compound	space group	case	method	n(589 nm) with excitonic effects	experimental value
rhombohedral Ga₃ScO₆ (gallium scandium oxide)	R-3	-	G0W0+BSE	1.998	-
rhombohedral ScAlN₂ (scandium aluminum nitride)	R-3m	under an applied pressure of 12 GPa	HSE06+BSE	2.834	-
monoclinic bismuth niobate	C2/c	-	HSE06+BSE	2.741	-
trigonal LuSnSbO₆	P312	-	HSE06+BSE	2.012	-
orthorhombic Al₂SiO₅	Cmcm	-	HSE06+BSE	1.787	Al2SiO5 (sillimanite, Pnma): refractive index 1.65 (average)
TlNbF8	Amm2	on the lattice of ScNbF8	G0W0+BSE	1.737	-
cubic CaAgRhH₆ (calcium silver rhodium hydride)	F-43m	-	HSE06+BSE	2.476	-
CsNaBr2	P4/nmm	-	HSE06+BSE	1.830	-
Ag2NaIrH6	Fm-3m	-	G0W0+BSE	2.345	-
trigonal K₂LiIrH₆ (potassium lithium iridium hydride)	P-3m1	-	HSE06+BSE	1.913	-